Computed values

Calculations on MoTiB₂ (Amm2) with phonons alone in r2SCAN, at 300 K yield an electron mean free path λ at room temperature (r2SCAN, with any SOC correction) of 20.3 nm and a phonon-limited electrical resistivity at room temperature of 13.48 μΩ cm.